With r2SCAN, we obtain for Ga2Si4O11 (No. 1) a volume of the unit cell (Z = 1) of 232.7 Å³.

With LDA, we obtain for BiBe2Cl (No. 156) a volume of the unit cell (Z = 1) of 79.14 Å³ and a volume per atom of 19.78 Å³.

With r2SCAN, we obtain for Pd2Gd4Rb2O9 (No. 12) a volume of the unit cell (Z = 2) of 528.0 Å³.

Calculations on VW2Mo (Fm-3m) with r2SCAN yield a volume of the unit cell of 241.8 Å³ and a number of formula units Z of 4.

With r2SCAN, we obtain for beta-AuTi3 a volume of the unit cell of 131.4 Å³ and a number of formula units Z of 2.

Calculations on MnSc2C3 (No. 55) with r2SCAN yield a volume of the unit cell (Z = 4) of 268.8 Å³.

With EAM (force field), we obtain for MoW2 (No. 69) a volume of the unit cell (Z = 4) of 190.1 Å³.

With MACE-MPA-0+D3(BJ) (machine-learned potential), we obtain for Hf2ScNaO6 (No. 38) a volume of the unit cell (20 atoms) of 272.4 Å³ and a volume per atom of 13.62 Å³.

Calculations on PdSe (No. 131) with r2SCAN+rVV10 yield a volume of the unit cell of 86.31 Å³, a number of formula units Z of 2 and a volume per atom of 21.58 Å³.

Calculations on MgRuIrGe (F-43m) with PET-OMat-S (machine-learned potential) yield a volume of the unit cell of 228.2 Å³, a number of formula units Z of 4 and a volume per atom of 14.26 Å³.

With r2SCAN+rVV10, we obtain for CrVO4-type VInO4 a volume of the unit cell of 320.2 Å³ and a number of atoms in the cell of 24.

With r2SCAN, we obtain for Ca2LaF7 (I4/mmm) a volume of the unit cell (Z = 2) of 258.6 Å³.

With r2SCAN, we obtain for KLi2Eu2H6 (I4/mmm) a volume of the unit cell of 302.7 Å³ and a number of formula units Z of 2.

With r2SCAN, we obtain for Ta5Ge3 (I4/mcm) a volume of the unit cell (Z = 4) of 527.7 Å³.

With r2SCAN+rVV10, we obtain for GaInSe (No. 63) a volume of the unit cell of 299.0 Å³, a number of atoms in the cell of 12 and a volume per atom of 24.92 Å³.

With r2SCAN, we obtain for HfZr3Pd6Ag2 (I4mm) a volume of the unit cell of 419.2 Å³ and a number of atoms in the cell of 24.